First-principles data

Compound; Symmetry; Method; States at the Fermi level per eV per atom of its element (Sr 4d); States at the Fermi level per eV per atom of its element (Mn 3d); States at the Fermi level per eV per atom of its element (Rh 4d); States at the Fermi level per eV per atom of its element (Ge 4s); States at the Fermi level per eV per atom of its element (Ge 4p)
SrMnRhGe2; #119; r²SCAN; 0.26; 0.48; 0.55; 0.027; 0.29